At the PBE+D3(BJ) level, B3P2N (#44) shows a me* of 0.39 m_e. According to DFT-PBEsol, BaSrMg4Sb4 (C2/m) has a bulk elastic modulus of 40 GPa. According to DFT (r2SCAN), Ca2ZnAs2 (I4/mmm) has a theoretical density of 3.484 g cm⁻³, an average nearest-neighbor distance of 2.547 angstrom, a unit-cell parameter a of 4.266 angstrom, a unit-cell edge length c of 15.47 angstrom and an average As-site bond length (first coordination sphere) of 2.276 angstrom. At the PBE+D3(BJ) level, a two-dimensional (2D) nanosheet of ordered Mg0.5Cd0.5I2 (#12) (layer count 4) shows an average nearest-neighbor distance of 2.937 angstrom, a z_max − z_min of the atomic positions of 23.98 angstrom and an average interlayer spacing of 6.845 angstrom. According to DFT-PBE, lithium metatitanate (#12) has a total magnetic moment per atom of 0.00 μ_B/atom. At the PBEsol with the coupling to phonons level, La4Th (#166) shows an electronic heat capacity coefficient γel of 35.16 mJ/(mol K²). At the r2SCAN+rVV10 level, BaSrNH (P21/m) shows a ΔHf of -0.76 eV atom⁻¹. According to PET-MAD, the (11-1) surface of ZrWRu2P2 (P21/m) has a ΔE_ads of undissociated N2 (relaxed and computed with an ML potential) of -1.85 eV. At the DFT (r2SCAN) level, W6FeP2 (#115) (spin-paired calculation) shows an elastic shear modulus of 139 GPa and an E-modulus of 359 GPa. At the DFT-PBEsol level, MgZnSe2 (R-3m) (remark: without LO-TO splitting) shows an ω_max(Γ) of 269 cm-1. According to VASP (PBEsol with hybrid band edges), magnesium-doped CuScO2 with a dopant concentration of 10^20.7 cm⁻³, grown at 1100 °C with anion and copper shares of 0.75 and 1 respectively (remark: in holes, at the solubility limit) has a common logarithm of the doping limit per cubic centimetre of 18.75. According to DFT-PBEsol, Ga2AlP3 (I-4m2) has a Debye temperature from elastic wave velocities of 457.6 K. According to PBE+D3, Al3P2Sb (#119) has a calculated min. direct gap of 1.200 eV. At the linear response in PBEsol level, LiCaCu2As2 (#164) shows an electron-phonon coupling constant of 0.30. According to r2SCAN+rVV10, ordered NaIn0.5Al0.5Se2 (#82) has a ΔHf of -1.09 eV atom⁻¹. According to PET-OMat-S+D3(BJ) (machine-learned potential), a two-dimensional (2D) nanosheet of SbScSe2Te (#160) (layer count 3) has a cleavage energy of 0.53 J/m².